Calculations on a Ga₆LaPt₄(101̄0) slab (P6̄m2) with r²SCAN+rVV10 yield a surface energy γ of 1.46 J m⁻².
With M08-SO, we obtain for Ag₂CaS₂ (P3̄m1) a calculated band gap of 3.84 eV.
Calculations on AsMg₃O₁₆S₃Sc (P4̄m2) with r²SCAN+U, scaled to measurement yield a r2SCAN+U-derived photon energy of Mn(II) emission of 2.60 eV.
Calculations on NbPt₃ (Pm3̄m) with DFT-PBEsol yield a lowest optical-branch frequency at the BZ center (negative for an imaginary mode) of 107.2 cm^-1.
With DFT-HSE06, we obtain for the (C_O + Sn_In) complex in bixbyite In₂O₃ a metastable ε(0/1+) − Ev of 2.31 eV and a metastable Ec − ε(0/1+) of 0.29 eV.
With DFT-HSE06, we obtain for Al replacing Ga or In at the interface of In₀.₂₅Ga₀.₇₅As grown on GaAs(001) (incorporated dose: 1.56x10^14 at/cm2) a dopant energy at the interface relative to that in bulk GaAs of -0.03 eV, a dopant energy at the interface relative to that in bulk In₀.₂₅Ga₀.₇₅As of 0.00 eV, a dopant energy in bulk In₀.₂₅Ga₀.₇₅As relative to bulk GaAs of -0.03 eV and a shift of the VBO and CBO (In₀.₂₅Ga₀.₇₅As − GaAs) of 0.00 eV.
Calculations on Ge on Si's site in amorphous Hf2Si2O5N2 with DFT-HSE06 (remark: this method missed its lab check in oxides; a learned potential made the glass) yield a standard deviation of the site distribution of vertical levels for the -1 to 0 transition, referenced to the valence band top of 1.15 eV, a standard deviation of the site distribution of vertical levels for the -1 to -2 transition, referenced to the valence band top of 0.46 eV and a standard deviation of the site distribution of vertical levels for the -2 to -1 transition, referenced to the valence band top of 0.42 eV.
With DFT-r2SCAN, we obtain for Cu₂Ga₂Ni₅ (C2/m) an incompressibility of 182 GPa.
Calculations on CoO₅Ra₃ (I4/mcm) with r²SCAN+U yield an electron density-of-states effective mass of 3.8 m₀, a conduction-band effective DOS at room temperature of 1.9e+20 cm^-3, an energy distance to the next-lowest conduction band with the same spin orientation of 0.04 eV, a hole effective mass of 1.3 m₀, a density of states effective mass of holes of 6.7 m₀ and an effective valence band density of states (300 K) of 4.3e+20 cm^-3.
With r²SCAN + SOC, we obtain for CB electrons in GaO₄Ta (C2/m) a Seebeck coefficient S at room temperature and doping concentration 1e+18 cm⁻³ of -670 μV K⁻¹, a Seebeck coefficient S at room temperature and doping concentration 1e+19 cm⁻³ of -472 μV K⁻¹, a Seebeck coefficient S at room temperature and doping concentration 1e+20 cm⁻³ of -274 μV K⁻¹ and a Seebeck coefficient S at room temperature and doping concentration 1e+21 cm⁻³ of -94 μV K⁻¹.
Calculations on AsSr (P6̄m2) with r²SCAN+rVV10 and r²SCAN (remark: signs depend on the cell's orientation) yield a piezoelectric coefficient d22 of -3.8 pC/N.
Calculations on Ag₂IF·H₂O (P2₁) with r²SCAN+rVV10 yield a shortest O–H bond length of 0.99 Å, a shortest H–F bond length of 1.53 Å, a shortest Ag–O bond length of 2.30 Å, a shortest Ag–F bond length of 2.34 Å and a shortest Ag–I bond length of 2.77 Å.
Calculations on CoCuO₆Te (Pc) with r²SCAN+U and HSE06 yield a high-frequency dielectric constant of 6.96, an ε_ionic of 5.74, a RI of 2.64, a birefringence δ of 0.232, a below-bandgap Fresnel reflectance of 0.203 and an electronic polarizability of 14.3 Å³ per formula unit.
With HSE06 + SOC, we obtain for electrons in cubic K2PtBr6 (Fm-3m) a Seebeck coefficient S at room temperature and doping concentration 1e+18 cm⁻³ of -482 μV K⁻¹, a Seebeck coefficient S at room temperature and doping concentration 1e+19 cm⁻³ of -287 μV K⁻¹, a Seebeck coefficient S at room temperature and doping concentration 1e+20 cm⁻³ of -116 μV K⁻¹ and a Seebeck coefficient S at room temperature and doping concentration 1e+21 cm⁻³ of -29 μV K⁻¹.
Calculations on KNaFeBr4 (P21) with r²SCAN+U+rVV10 yield an E_hull of 56 meV atom⁻¹ and a density ρ of 3.44 g cm⁻³.
Calculations on the interface between Tb and CdZnTe₂(001) with r²SCAN with HSE06 band edges (remark: this method failed a lab check: a barrier's change between two contacts on one III–V crystal; this method failed a lab check: a barrier's change between two nitrides or other such compounds on Si or Ge; 4f levels left out) yield a Schottky barrier Φn of 0.0862 eV and a Schottky barrier Φp of 1.39 eV.
Calculations on C₁₀H₁₀BaO₈S₂ (C2/c) with r²SCAN+rVV10 yield a C11 of 84.0 GPa, a C12 of 30.2 GPa, a C13 of 32.7 GPa, a C22 of 43.9 GPa, a C23 of 21.7 GPa and a C33 of 22.9 GPa.
With DD-RSH-CAM, we obtain for the point defect F_O in Cs₃IO₅ (Cmcm) (Wyckoff site 8g, x = 0.19, y = 0.75, z = 0.25) an ε(0/1+) − Ev of 3.56 eV, an Ec − ε(0/1+) of 3.01 eV, an ε(1-/0) − Ev of 4.27 eV and an Ec − ε(1-/0) of 2.30 eV.
With HSE06+BSE, we obtain for AsGaO₄ (C222₁) a binding energy of the lowest Q = 0 exciton of 1.157 eV and an index of refraction n at a wavelength of 589 nm accounting for electron-hole attraction of 1.738.
With DFT-r2SCAN, we obtain for Mn₃RhTi₄ (Pmmm) a total magnetic moment per atom of 0.19 μ_B/atom.
Calculations on ordered Sr₀.₅Ca₀.₅O (R3̄m) with DFT-r2SCAN yield a density ρ of 4.30 g cm⁻³, a decomposition energy (negative if stable) of 28 meV atom⁻¹ and a cohesive energy (E_coh) of 5.46 eV per atom.
Calculations on Au₂COSc₆ (Fm3̄m) with DFT-r2SCAN yield a density ρ of 6.68 g cm⁻³.
With DFT-r2SCAN, we obtain for Pb4GeSn3 (Amm2) a lowest optical-branch frequency at the BZ center (negative for an imaginary mode) of 17.37 cm^-1.
With DFT-PBEsol, we obtain for SiB6 (R-3m) a total magnetic moment per atom of 0.07 μ_B/atom.
With DFT-r2SCAN, we obtain for the (101) surface of Pd3Al (I4/mcm) (6.7 Å film) a D(E) averaged from about 0.2 eV below to about 0.2 eV above EF of 0.361 states/eV per atom.
With DFT-PBEsol, we obtain for ordered Mo₀.₅W₀.₅Se₃ (P4/n) (remark: doubtful: it relaxed to a cell whose proportions differ from the given one's by over 8%) a hole eff. mass (directional harmonic avg.) of 0.587 m₀.
Calculations on ZrIr2Zn (Fm-3m) with DFT-r2SCAN yield a shear modulus μ of 87.5 GPa, a Young's modulus E of 232 GPa, a Poisson coefficient of 0.33, a density ρ of 14.4 g cm⁻³, a bulk modulus of 221 GPa and a universal anisotropy factor AU of 0.59.
With r²SCAN+U, we obtain for CoFeO₅Y (P2₁/c) a splitting between the top valence band and the next same-spin band of 0.00 eV.
With DFT-r2SCAN, we obtain for Au₂ScZn₂Zr (P3̄m1) a μ_0M_s of 0.093 T and a DOS spin polarization at EF of 27 %.
With r²SCAN+rVV10, we obtain for amorphous 65TiO₂–35ZrO₂ (mol%) (remark: a learned potential made the glass) a density ρ of 4.525 g cm⁻³, an elastic modulus of 129.151 GPa, an average coordination number of the cations of 6.012, an average bond length of 2.023 Å and an energy of formation from the elements of -3.421 eV per atom.
With MACE-MPA-0 (machine-learned potential), we obtain for AgPtW (P4/nmm) a lowest optical-branch frequency at the BZ center (negative for an imaginary mode) of 29.03 cm^-1.
With DFT-r2SCAN, we obtain for Ba5Bi2OTe (P4/mmm) a calculated smallest direct gap of 0.792 eV.